orthorhombic VWRhPt (Pmmm) / r2SCAN meta-GGA / volume of the conventional unit cell: 57.16 Å³ / number of atoms in the cell: 4